DFT results

Crystal	Symmetry	Theory	Result
Tl2CdBr2Cl2	Ama2	r²SCAN+rVV10	VBM-referenced center of mass of the occupied Br 4p partial DOS -1.68 eV; Cl 3p PDOS per atom integrated over occupied states 5.5; VBM-referenced center of mass of the occupied Cl 3p partial DOS -2.25 eV
MnPbCs2Cl6	Fm-3m	r²SCAN+U+rVV10	VBM-referenced center of mass of the occupied Mn 3d partial DOS -3.05 eV; Cl 3p PDOS per atom integrated over occupied states 5.6; VBM-referenced center of mass of the occupied Cl 3p partial DOS -2.35 eV
Sr2MnNpSe5	Cmc21	r²SCAN+rVV10	VBM-referenced center of mass of the occupied Se 4p partial DOS -2.47 eV
BaNaAsS3	P21/c	r²SCAN+rVV10	VBM-referenced center of mass of the occupied S 3p partial DOS -1.83 eV